{"compound": "intermetallic Mo3Ir5", "space_group": "Amm2, #38", "method": "r2SCAN meta-GGA", "L* (CIELAB colour)": 83, "CIELAB a*": 1, "yellowness (b*)": -1, "CIELAB chroma C*": 2}